crystal	space group	functional	unit-cell volume [Å³]	number of atoms in the cell
Y2CuAu	Fm-3m	rSCAN	351.5	16
SrPb2N2	P-3m1	DFT-HSE06	105.2	5